We ran HSE06 on Cu3SbSe4 in I-42m and found that its DOS near EF (about ±0.2 eV) is 0.059 states/eV per atom.